- Co4Pd3Mn2 (C2/m): PET-OMat-S (machine-learned potential) cell volume V (Z = 2) 237.4 Å³
- IrKLaO4 (I4mm): SevenNet-l3i5 (machine-learned potential) cell volume V (Z = 2) 199.8 Å³